| compound | symmetry | functional | result |
|---|---|---|---|
| Co₃RuAl₄ | P4/mmm | DFT (r2SCAN) | permittivity at 633 nm (ε2) 17 |
| La2Pt3Sb | Fmmm | DFT (r2SCAN) | permittivity at 633 nm (ε1) 0.52; permittivity at 633 nm (ε2) 19 |
| ScNb₄S₈ | P6₃/mmc | DFT (r2SCAN) | permittivity at 633 nm (ε1) 13; permittivity at 633 nm (ε2) 9.7 |
| BaSrCa₂Ag₄ | R3̄m | DFT (r2SCAN) | permittivity at 633 nm (ε1) 0.79; permittivity at 633 nm (ε2) 8.3 |
| Ag₆In₅Ga | Immm | DFT (r2SCAN) | permittivity at 633 nm (ε1) -20; permittivity at 633 nm (ε2) 14 |
| Ag₂TaSe₄ | P4̄2m | r2SCAN+rVV10 | permittivity at 633 nm (ε1) 5.4; permittivity at 633 nm (ε2) 1.0 |
| LaPd₂PtSi | P4mm | DFT (r2SCAN) | permittivity at 633 nm (ε1) -2.9; permittivity at 633 nm (ε2) 14 |
| CuAgIn | Ima2 | DFT (r2SCAN) | permittivity at 633 nm (ε1) -23; permittivity at 633 nm (ε2) 26 |
| SrAgSi | I-4m2 | DFT (r2SCAN) | permittivity at 633 nm (ε1) -2.0; permittivity at 633 nm (ε2) 14 |
| HfPd₆Pt | P4/mmm | DFT (r2SCAN) | permittivity at 633 nm (ε1) 5.6; permittivity at 633 nm (ε2) 25 |
| Mg₆RuGa₂ | P6̄2m | DFT (r2SCAN) | permittivity at 633 nm (ε1) -11; permittivity at 633 nm (ε2) 25 |
| Pd₆Cu₂In | C2/m | DFT (r2SCAN) | permittivity at 633 nm (ε1) -11; permittivity at 633 nm (ε2) 19 |